{"formula": "Co₃NiGa₄Ge₄", "sg": "I4̄2m, no. 121", "xc": "HSE", "remark": "not the ground state", "V/N [Å³/atom]": 14.4}
{"formula": "Co₄PtNi", "sg": "P6/mmm, no. 191", "case": "at 9 GPa", "xc": "HSE", "mean density of states in a window of roughly ±0.2 eV centred on E_F [states/eV per atom]": 0.328, "electron spin polarization in an energy window around E_F [%]": -36.96, "highest spin magnetic moment among all atomic sites [μ_B]": 2.215}
{"formula": "LiNbFePb", "sg": "F4̄3m, no. 216", "xc": "BEEF-vdW", "orientationally averaged effective hole mass (harmonic average) [m_e]": 0.940}
{"formula": "silicon magnesium aluminum oxide glass (Si₀.₅₆Mg₀.₃₈Al₀.₀₆O₁.₅₉)", "xc": "r²SCAN+rVV10", "remark": "a learned potential made the glass", "density ρ [g/cm3]": 2.73}
{"formula": "LaAuCuGa", "sg": "R3m, no. 160", "xc": "HSE12s+SOC", "calculated bandgap energy [eV]": 0.00}
{"formula": "LaAgAl₃", "sg": "Cmcm, no. 63", "xc": "r²SCAN", "hyperbolic bandwidth [eV]": 0.00, "average interband ε₂ between 800 and 2500 nm": 33}
{"formula": "NdOCl", "sg": "P4/nmm, no. 129", "case": "oxygen vacancy (V_O)", "xc": "r²SCAN with HSE06 band edges", "remark": "further charges may be stable", "no. of unpaired electrons for defect charge +2": 0.00, "no. of unpaired electrons for defect charge +1": 1, "no. of unpaired electrons for defect charge 0": 0.00}
{"formula": "C₁₀H₈Cl₂CuI₂N₂", "sg": "P1̄, no. 2", "case": "uniaxially strained by +1.5% along [100]", "xc": "r²SCAN+D3(BJ)", "distance from C to its farthest first-shell neighbor [Å]": 1.388, "average transverse strain [%]": -0.314}
{"formula": "RhAu2Zn3", "sg": "P4/mmm", "xc": "r²SCAN+SOC", "calculated bandgap energy [eV]": 0.00}
{"formula": "Ru₃Ir₃Co", "sg": "Cm, no. 8", "case": "parallel spin alignment", "xc": "LDA", "V/N [Å³/atom]": 13.1}
{"formula": "Au(111) on CaSnO3(001) (orthorhombic perovskite structure)", "xc": "r²SCAN+rVV10", "interface spacing [Å]": 2.04}
{"formula": "La₃Mg₃Ir₂Au", "sg": "P6̄2m, no. 189", "xc": "r²SCAN", "D(E_F) with spin-orbit interaction [per eV per atom]": 0.66}
{"formula": "C16H13NO5S2Se", "sg": "P21", "xc": "r²SCAN+rVV10", "d_NN(H–O) [Å]": 1.01, "d_NN(C–H) [Å]": 1.08, "shortest C–C bond length [Å]": 1.35, "d_NN(C–N) [Å]": 1.36, "d_NN(C–O) [Å]": 1.36, "d_NN(O–S) [Å]": 1.45}
{"formula": "LiFeHf₂O₆", "sg": "R3, no. 146", "xc": "HSE", "lowest zone-center optical phonon frequency (negative if imaginary) [cm^-1]": 123.6}
{"formula": "LaAuGe", "sg": "P6₃mc, no. 186", "xc": "r²SCAN", "average atomic basin volume of lanthanum from Bader analysis [Å³]": 22.1, "average atomic basin volume of gold from Bader analysis [Å³]": 26.5, "average atomic basin volume of germanium from Bader analysis [Å³]": 23.1}
{"formula": "KBiSe₂", "sg": "P4/mbm, no. 127", "xc": "MS1", "mean density of states in a window of roughly ±0.2 eV centred on E_F [states/eV per atom]": 0.573}
{"formula": "ErCo₆Ge₆", "sg": "P6/mmm, no. 191", "xc": "r²SCAN", "Er 5d projected DOS at the Fermi level (states/eV per Er atom)": 0.16, "Co 3d projected DOS at the Fermi level (states/eV per Co atom)": 0.36, "Ge 4s projected DOS at the Fermi level (states/eV per Ge atom)": 0.009, "Ge 4p projected DOS at the Fermi level (states/eV per Ge atom)": 0.095}
{"formula": "SnN₂", "sg": "Pa3̄, no. 205", "xc": "r²SCAN+rVV10", "total magnetic moment per atom [μ_B/atom]": 0.00}
{"formula": "(001)-oriented Nb₂RuPtSn₂ surface", "sg": "I4̄2d, no. 122", "case": "Nb₂Sn₂ termination above RuPt, from the bulk band edges", "xc": "r²SCAN", "E_vac − E_CBM [eV]": 3.95}
{"formula": "TiF₃", "sg": "C2/c, no. 15", "xc": "r²SCAN+U", "remark": "without LO-TO splitting", "highest optical phonon frequency at Γ [cm^-1]": 615}
{"formula": "BiCuS", "sg": "Pnma, no. 62", "xc": "r²SCAN", "reflectivity (450 nm) [%]": 45, "reflectivity (550 nm) [%]": 44, "reflectivity (633 nm) [%]": 43, "reflectivity (650 nm) [%]": 43}
{"formula": "NbW/HfO₂ stack", "xc": "r²SCAN with HSE06 band edges", "remark": "a learned potential made the glass; doubtful", "Schottky barrier Φ_p [eV]": 4.09}
{"formula": "Ca2MgPd2", "sg": "Immm", "case": "+0.8% biaxial strain in the (001) plane", "xc": "GGA-PBEsol", "lowest zone-center optical phonon frequency (negative if imaginary) [cm^-1]": 96.28}
{"formula": "Tl₂YBiSe₄", "sg": "P2/m, no. 10", "xc": "HSE", "calculated direct gap E_g^dir [eV]": 1.54, "calculated band gap in the presence of spin-orbit coupling [eV]": 0.36, "calculated E_g^dir (with SOC) [eV]": 0.81}
{"formula": "AgMg₂Ga₂NOF₁₂", "sg": "Cm, no. 8", "xc": "r²SCAN", "density ρ [g/cm3]": 3.45, "energy relative to competing phases [meV atom⁻¹]": 26, "cohesive energy E_c [eV per atom]": 4.22}
{"formula": "Hf₂TiTaN", "sg": "P4/mmm, no. 123", "xc": "GGA-PBEsol", "mean density of states in a window of roughly ±0.2 eV centred on E_F [states/eV per atom]": 0.643, "arithmetic mean of the Voigt and Reuss shear moduli [GPa]": 98.58, "E_Hill [GPa]": 250.5, "elastic modulus C11 [GPa]": 305.2, "elastic modulus C12 [GPa]": 109.4, "elastic modulus C13 [GPa]": 132.9}
{"formula": "rhombohedral MoS₂ (0001) covered by orthorhombic Na₂S₅ (110)", "xc": "r²SCAN+rVV10", "interfacial work of separation [J m⁻²]": 0.22, "smallest cross-interface atomic separation [Å]": 2.90, "interface dipole [eV]": -0.49}
{"formula": "CaLaMgTaO₆", "sg": "Pc, no. 7", "xc": "r²SCAN", "remark": "signs depend on the cell's orientation", "piezoelectric stress coefficient e31 [C/m²]": -0.06, "piezoelectric stress coefficient e32 [C/m²]": 0.05, "piezoelectric stress coefficient e33 [C/m²]": -0.19, "piezoelectric stress coefficient e35 [C/m²]": 0.15}
{"formula": "La2NiIr3As4", "sg": "P-4m2", "xc": "r²SCAN", "La 5d orbital occupancy per atom": 2.3, "centre of gravity of the occupied La 5d states with respect to the Fermi energy [eV]": -2.90, "La 4f orbital occupancy per atom": 0.2, "centre of gravity of the occupied La 4f states with respect to the Fermi energy [eV]": -1.87, "Ni 3d orbital occupancy per atom": 8.8, "centre of gravity of the occupied Ni 3d states with respect to the Fermi energy [eV]": -2.17}
{"formula": "ZnNi₃O₄", "sg": "Pm3̄m, no. 221", "case": "temperature: 300, grain: 20", "xc": "Boltzmann equation in r²SCAN+U", "mean phonon Γ/ω at 300 K (r2SCAN+U BTE) [%]": 2.13, "relative contribution of phonon coherences to the lattice thermal conductivity at 300 K (BTE, r2SCAN+U) [%]": 1.58}
{"formula": "(010)-oriented Pt₃V₂S₈ surface", "sg": "Pbam, no. 55", "case": "S termination above Pt and S, from the bulk band edges", "xc": "HSE", "E_vac − E_VBM [eV]": 5.77}
{"formula": "Zr₅Si", "sg": "Cmmm, no. 65", "xc": "r²SCAN", "Zr 4d projected DOS at the Fermi level (states/eV per Zr atom)": 1.41, "Si 3p projected DOS at the Fermi level (states/eV per Si atom)": 0.24}